First-principles data

La₂Pd₄Ge₃Bi [P4̄m2]; r²SCAN; real dielectric function ε1(633 nm): -1.6; imaginary dielectric function ε2(633 nm): 12
Sr₃MnHf₂O₉ [P3̄m1]; r²SCAN+U; calculated Eg^dir: 2.87 eV; bandgap calculated with spin–orbit coupling (SOC): 2.81 eV
Ca₅PdZn₄ [P4/mmm]; r²SCAN; second-order elastic constant C11: 64.3 GPa; second-order elastic constant C12: 30.3 GPa; second-order elastic constant C13: 29.4 GPa; second-order elastic constant C33: 61.6 GPa; second-order elastic constant C44: 26.3 GPa; second-order elastic constant C66: 34.0 GPa
Ca4Bi6O13 [Amm2]; r²SCAN; low-frequency dielectric constant: 29
KLiGa₂S₄ [I4̄]; GGA-PBEsol; low-frequency dielectric constant: 10
V₄Co₄SiGe₃ [P4̄3m]; HSE; calculated band gap Eg: 1.6 eV
C₇H₇ClCoN₂O₄ [C2/c]; r²SCAN+rVV10; energy above the hull (EAH): 206 meV/atom; cohesive energy Ec: 4.93 eV/atom; density ρ: 2.08 g/cm3
RuPt₇ [Fm3̄m]; revTPSS; density of states within about 0.2 eV of the Fermi energy: 1.572 states/eV per atom
La₃In₂Ga [P3̄m1]; MACE-MPA-0 (machine-learned potential) (remark: without LO-TO splitting); highest optical phonon frequency at Γ: 126 cm^-1
Ge₃TeSe₂ [P3m1], holes in the valence band; HSE06 + SOC; S (900 K, doping 1e+19 cm⁻³): 337 μV/K; S (900 K, doping 1e+20 cm⁻³): 240 μV/K; S (900 K, doping 1e+21 cm⁻³): 101 μV/K
C₁₀H₁₆CdN₆NiO₂ [C2/c]; r²SCAN+rVV10; bulk modulus K: 18 GPa
TmRu₃B₂ [P6/mmm]; r²SCAN; position of the reflectivity dip: 500 nm; reflectance R(λ_dip): 43 %
Y₃Ni₂PdAl₃ [P6̄2m]; r²SCAN; spectral reflectance R(λ) at 450 nm: 53 %; spectral reflectance R(λ) at 550 nm: 50 %; spectral reflectance R(λ) at 633 nm: 51 %; spectral reflectance R(λ) at 650 nm: 50 %
Bi2Sn4Se7 [C2/m]; r²SCAN+rVV10; Bi 6s contribution to N(EF) in states per eV per Bi atom: 0.002; Bi 6p contribution to N(EF) in states per eV per Bi atom: 0.12; Sn 5s contribution to N(EF) in states per eV per Sn atom: 0.030; Sn 5p contribution to N(EF) in states per eV per Sn atom: 0.024; Se 4p contribution to N(EF) in states per eV per Se atom: 0.036
CaCrF5 [C2/c]; r²SCAN+U and HSE06; ν of the strongest IR band: 567 cm^-1; band strength A of the most intense IR absorption: 715 km/mol; total IR intensity: 2382 km/mol; highest polar LO phonon frequency: 713 cm^-1
Mo₃Sb₄AsTe₂ [I4/mmm], wavelength: 2000; HSE06 with independent particles, at long wavelengths; static refractive index (HSE06, independent-particle approximation): 4.37; long-wavelength birefringence in the independent-particle approximation with HSE06 bands: 0.015
orthorhombic MgTe₂O₅(001)/cuprite cuprous oxide (110); r²SCAN+rVV10; work of separation per unit area: 0.734 J/m²; shortest interfacial contact distance: 1.85 angstrom; interface dipole potential: -1.19 eV
InAl₂N₃ [Cmc2₁]; HSE; electronic dielectric constant: 4.88; RI: 2.21; birefringence δ: 0.044; reflectance R (hν < Eg): 0.142; electronic dipole polarizability: 9.59 Å³ per formula unit
BaTiN₂ [P4/nmm]; optPBE-vdW; formation energy per atom: -1.5 eV/atom
W₄Si₃ [P4/nmm]; r²SCAN; density ρ: 13.59 g/cm3; E_hull (compound itself excluded from the hull): 27 meV/atom; cohesive energy Ec: 6.73 eV/atom; density of states at the Fermi level: 0.32 per eV per atom
C₇H₈N₄Se [P2₁]; r²SCAN+D3(BJ); CBM effective mass: 5.39 m₀
EuGe [Cmcm]; r²SCAN; unscreened plasma energy of the conduction electrons: 2.44 eV; smallest principal value of unscreened ħω_p: 1.77 eV; first (lowest) plasmon energy: 12.90 eV; solar absorptivity of the opaque material: 61 %; light transmittance τv of a 10 nm layer: 37 %; width of the hyperbolic region: 0.00 eV
AtCl₃ [Cmc2₁]; r²SCAN+rVV10; minimum At–Cl interatomic distance: 2.46 angstrom
Cs3PdPb4 [Pmmn]; r²SCAN; volume: 45 Å³ per atom